Within DFT-HSE06, the vacancy–vacancy complex (VO–VO) in rutile TiO₂ (space group P4₂/mnm) (remark: sensitive to the host's soft mode; v_O–v_O(+4) may not be converged; shallow levels aren't counted) is found to have a maximum stable charge of 4 e.
The Mg–C complex (MgZr–CO) in monoclinic ZrO₂ was studied in DFT-HSE06 (remark: the host may rearrange around C_O–Mg_Zr(+6); C_O–Mg_Zr(+6) may not be converged; shallow levels aren't counted), where its maximum stable charge equals 6 e.
Within DFT-HSE06, the F–As complex (Fᵢ–As(N)) in hexagonal GaN (remark: As_N–F_i can rearrange into a lower defect; the host may rearrange around As_N–F_i(+3); shallow levels aren't counted) is found to have a maximum stable charge of 3 e.
The O–O complex (ON–ON) in β-Si₃N₄ was studied in DFT-HSE06 (remark: shallow levels aren't counted), where its maximum stable charge equals 2 e.
Within DFT-HSE06, Ge on Si's site next to interstitial Cl in diamond cubic Si (space group Fd-3m) (remark: shallow levels aren't counted) is found to have a maximum stable charge of 1 e and a minimum stable charge of 0 e.
Within DFT-HSE06, the H–C complex (Hᵢ–Cᵢ) in diamond (C) (remark: shallow levels aren't counted) is found to have a maximum stable charge of 1 e and a minimum stable charge of -1 e.
Within DFT-HSE06, the vacancy–Si complex (VO–SiHf) in baddeleyite-type HfO₂ (remark: shallow levels aren't counted) is found to have a maximum stable charge of 2 e.
The H–Cl complex (Hᵢ–Cl(Te)) in zinc-blende CdTe was studied in DFT-HSE06 (remark: shallow levels aren't counted), where its maximum stable charge equals 2 e and its minimum stable charge equals 0 e.
Within DFT-HSE06, the N–C complex (NC–CSi) in 4H-SiC (space group P6₃mc) (remark: shallow levels aren't counted) is found to have a maximum stable charge of 1 e and a minimum stable charge of -1 e.
As on B's site next to interstitial H in cubic BAs (space group F-43m) was studied in DFT-HSE06 (remark: shallow levels aren't counted), where its maximum stable charge equals 1 e and its minimum stable charge equals -1 e.
F on O's site next to Sn on Ga's site in β-Ga2O3 (space group C2/m) was studied in DFT-HSE06 (remark: shallow levels aren't counted), where its maximum stable charge equals 2 e and its minimum stable charge equals 0 e.
Al on Zn's site next to Sn on Zn's site in wurtzite ZnO (space group P63mc) was studied in DFT-HSE06 (remark: shallow levels aren't counted), where its maximum stable charge equals 3 e and its minimum stable charge equals 1 e.
Hf on Al's site next to Zn on Al's site in wurtzite AlN (space group P63mc) was studied in DFT-HSE06 (remark: shallow levels aren't counted), where its maximum stable charge equals 1 e and its minimum stable charge equals -1 e.
Within DFT-HSE06, the Sn–Se complex (SnIn–SeP) in ZB InP (remark: shallow levels aren't counted) is found to have a maximum stable charge of 2 e and a minimum stable charge of 0 e.
Within DFT-HSE06, Mg replacing B (MgB) in h-BN (remark: shallow levels aren't counted) is found to have a maximum stable charge of 1 e and a minimum stable charge of -1 e.
Within DFT-HSE06, interstitial K (Kᵢ) in α-quartz SiO₂ (remark: shallow levels aren't counted) is found to have a maximum stable charge of 1 e.
Within DFT-HSE06, Ga on Mg's site next to Sc on Mg's site in MgO (space group Fm-3m) (remark: shallow levels aren't counted) is found to have a maximum stable charge of 2 e and a minimum stable charge of -1 e.
Within DFT-HSE06, O vacancy in InGaZnO4 (space group P2/m) (an ordered alloy) (remark: shallow levels aren't counted) is found to have a maximum stable charge of 2 e and a minimum stable charge of 0 e.